DFT results

(10-12)-oriented AuHf₃N₂ surface (space group P6₃/mmc) | DFT-r2SCAN | surface energy: 1.90 J/m²